Calculated properties

Calculations on V_Sb in InSbS in C2/m with r2SCAN+rVV10 with HSE06 band edges yield a (0/-1) acceptor level above the valence band of 0.53 eV, a (0/-1) acceptor level below the conduction band of 0.88 eV, a (-1/-3) transition level above the valence band of 1.16 eV and a (-1/-3) transition level below the conduction band of 0.25 eV. Calculations on MoCaO3 in Pnma with hybrid DFT (HSE06) yield a highest magnetic moment on any atom of 0.98 μ_B, a saturation magnetization of 0.00 T and an energetic preference for ferromagnetism over the lowest-lying alternative ordering of -106 meV per magnetic atom. With DFT (r2SCAN), we obtain for ordered Ge0.4375Si0.5625 in Pm an elastic modulus c46 of 0.0 GPa. With DFT (r2SCAN), we obtain for ZnRhFeNb in F-43m a paramagnetic Curie temperature θp of -1150 K. Calculations on tetragonal NbPd3 (001)/tetragonal SrNb4O6 (001) with r2SCAN+rVV10 yield an ideal work of separation (W_sep) of 1.76 J m⁻², a shortest distance across the interface of 2.13 Å and a contact potential Vc of 3.16 eV. Calculations on Mo8Pd in I4/mmm (on the lattice of Nb8Pd) with DFT (r2SCAN) yield a frequency of the lowest Γ-point optical mode (negative values denote imaginary frequencies) of 41.99 1/cm. Calculations on CsAsS2 in R-3m with DFT (r2SCAN) yield a volume of 26.0 Å³ per atom. With hybrid DFT (HSE06), we obtain for La6N5 in C2/m a theoretical band-gap energy of 0.00 eV. Calculations on Zn2Si in Fm-3m with DFT (PBEsol) yield a frequency of the lowest Γ-point optical mode (negative values denote imaginary frequencies) of 136.3 1/cm. With MACE-MPA-0 (machine-learned potential), we obtain for ZnPd2Ca2 in Immm a B0 of 57 GPa. Calculations on In3AgBa in Cmcm with DFT (r2SCAN) yield a resistivity–mean free path product along the worst axis of 23.2 ×10⁻¹⁶ Ω m². Calculations on ZrHo3Li3S8 in R-3m with hybrid DFT (HSE06) (remark: 4f levels left out) yield a theoretical band-gap energy of 2.47 eV. With r2SCAN+rVV10, we obtain for the HfS3 (1 7 0) surface in Cmcm (S-terminated, with S, Hf, S, S, S, S, Hf, S and Hf beneath) an outward relaxation of surface S atoms relative to the slab center of -0.29 Å. With DFT (r2SCAN), we obtain for Pd3Mg2Sb2 in R3m an elastic modulus c11 of 147 GPa, an elastic modulus c12 of 84.2 GPa, an elastic modulus c13 of 65.6 GPa, an elastic modulus c33 of 159 GPa, an elastic modulus c44 of 29.2 GPa and an elastic modulus c14 of -14.0 GPa. With optB86b-vdW, we obtain for Ce3Al in P63/mmc a formation energy of -0.13 eV per atom. In experiments on it, the formation enthalpy is -22 kcal/mol, or -0.239 eV/atom (298 K). With r2SCAN+U, we obtain for CeYAl2O6 in Imm2 a theoretical band-gap energy of 1.85 eV. Calculations on the BiGaO3/PbHf0.5Ge0.5O3 interface on a (001) PbHf0.5Ge0.5O3 substrate with a dielectric-dependent hybrid+SOC yield a hole barrier from BiGaO3 into PbHf0.5Ge0.5O3 of 0.073 eV, a theoretical band gap Eg of BiGaO3 of 2.982 eV and a theoretical band gap Eg of PbHf0.5Ge0.5O3 of 3.421 eV. With DFT (r2SCAN), we obtain for Hf4ZnGa3 in Pmm2 a total DOS at the Fermi energy calculated with SOC of 0.53 per eV per atom. With r2SCAN+U, we obtain for Cu2FeO5B ludwigite a density of 5.12 g/cc and a formation energy with respect to competing phases of 32 meV/atom. Calculations on TcThAsN in P4/nmm with DFT (r2SCAN) yield a L* of 75, a redness (a*) of -6, a CIE b* of 9 and a chroma (C*ab) of 11. With DFT (r2SCAN), we obtain for V6SnGe in Pm-3 a number of electrons in occupied 4s states per Ge atom of 1.4, a Ge 4s-band center vs. EF (occupied states) of -9.45 eV, a number of electrons in occupied 4p states per Ge atom of 3.3 and a Ge 4p-band center vs. EF (occupied states) of -3.50 eV. Calculations on Tb2SnS5 in Pbam with DFT (r2SCAN) yield a temperature coefficient of the valence band edge at 300 K (fixed lattice) of 0.29 meV/K, a fixed-lattice zero-point renormalisation of the valence band edge of 63 meV and a VB edge energy shift ΔEv at 300 K excluding lattice expansion of 121 meV. Calculations on YKAs2O7 in C2 with hybrid DFT (HSE06) yield a theoretical band-gap energy of 5.85 eV. Calculations on SiAsSe3 in R-3 with r2SCAN+rVV10 yield a density of 4.37 g/cc, a formation energy with respect to competing phases of 66 meV/atom and a cohesive energy per atom of 3.48 eV per atom.